{"formula": "Ca2H3Br", "sg": "P-3m1", "xc": "r2SCAN meta-GGA", "cell volume V (6 atoms) [Å³]": 90.32, "volume per atom [Å³]": 15.05}
{"formula": "tetragonal CuGdLaO4", "sg": "No. 107", "xc": "r2SCAN meta-GGA", "cell volume V [Å³]": 189.6, "number of atoms in the cell": 14}
{"formula": "orthorhombic MoSc2N4", "sg": "No. 70", "xc": "r2SCAN+SOC", "cell volume V (Z = 8) [Å³]": 718.5, "volume per atom [Å³]": 12.83}
{"formula": "cubic ZnTlF3", "sg": "No. 221", "xc": "r2SCAN meta-GGA", "cell volume V [Å³]": 69.98, "number of atoms in the cell": 5, "volume per atom [Å³]": 14.00}
{"formula": "monoclinic Pt4SSe7", "sg": "No. 6", "xc": "r2SCAN+D3(BJ)", "cell volume V (12 atoms) [Å³]": 248.5, "volume per atom [Å³]": 20.71}
{"formula": "cubic TiAg3NaS4", "sg": "No. 215", "xc": "LAK", "cell volume V [Å³]": 231.3, "number of formula units Z": 1}
{"formula": "rhombohedral Co3Mn", "sg": "No. 166", "xc": "SevenNet-0 (machine-learned potential)", "cell volume V (hexagonal axes, 12 atoms) [Å³]": 123.0, "volume per atom [Å³]": 10.25}
{"formula": "AlB3N3P", "sg": "Cm", "xc": "PET-MAD-S 1.6 (machine-learned potential)", "cell volume V (16 atoms) [Å³]": 157.6, "volume per atom [Å³]": 9.851}
{"formula": "Y2Pt2BiSb", "sg": "R3m", "xc": "r2SCAN+rVV10", "cell volume V (hexagonal axes, 18 atoms) [Å³]": 436.5}
{"formula": "tetragonal Ru3W", "sg": "No. 123", "xc": "DFT-LDA", "cell volume V [Å³]": 55.18, "number of formula units Z": 1, "volume per atom [Å³]": 13.80}
{"formula": "trigonal Ca2AsF", "sg": "No. 164", "xc": "DFT (PBEsol)", "cell volume V [Å³]": 92.18, "number of atoms in the cell": 4, "volume per atom [Å³]": 23.04}
{"formula": "CsTlF2", "sg": "R-3m", "xc": "r2SCAN+rVV10", "cell volume V (hexagonal axes) [Å³]": 282.0, "number of atoms in the cell": 12}
{"formula": "rhombohedral HgSnCs2Br6", "sg": "No. 148", "xc": "HSE06 hybrid DFT", "cell volume V (hexagonal axes, 30 atoms) [Å³]": 1124}
{"formula": "Mg3PtPd2", "sg": "P4/mmm", "xc": "BEEF-vdW", "cell volume V (Z = 1) [Å³]": 98.32}
{"formula": "trigonal Hg5Be3S6Se2", "sg": "No. 156", "xc": "M06-SX", "cell volume V [Å³]": 351.9, "number of atoms in the cell": 16}
{"formula": "tetragonal Cu6Eu2P5", "sg": "No. 139", "xc": "r2SCAN meta-GGA", "cell volume V [Å³]": 398.1, "number of formula units Z": 2}
{"formula": "monoclinic In2BAlN4", "sg": "No. 8", "xc": "DFT (PBE)", "cell volume V [Å³]": 188.5, "number of formula units Z": 2}
{"formula": "cubic Lu2CaO4", "sg": "No. 227", "xc": "SevenNet-0 (machine-learned potential)", "cell volume V [Å³]": 843.3, "number of formula units Z": 8, "volume per atom [Å³]": 15.06}
{"formula": "tetragonal SnRuBa2O6", "sg": "No. 123", "xc": "SevenNet-0 (machine-learned potential)", "remark": "not the ground state", "cell volume V [Å³]": 141.5, "number of formula units Z": 1}
{"formula": "orthorhombic Au2YLaGe2", "sg": "No. 44", "xc": "DFT (PBEsol)", "cell volume V [Å³]": 527.5, "number of atoms in the cell": 24}
{"formula": "orthorhombic Ru2Er3Ge3", "sg": "No. 63", "xc": "r2SCAN meta-GGA", "cell volume V [Å³]": 622.7, "number of formula units Z": 4}
{"formula": "AgSn2As2", "sg": "R-3m", "xc": "r2SCAN meta-GGA", "cell volume V (hexagonal axes) [Å³]": 368.9, "number of atoms in the cell": 15, "volume per atom [Å³]": 24.59}
{"formula": "triclinic Cu2Ag2Ru3", "sg": "No. 2", "xc": "HSE06 hybrid DFT", "cell volume V (7 atoms) [Å³]": 100.0}
{"formula": "rhombohedral Al9Ni4Co2", "sg": "No. 146", "xc": "BEEF-vdW", "cell volume V (hexagonal axes, Z = 3) [Å³]": 624.9, "volume per atom [Å³]": 13.89}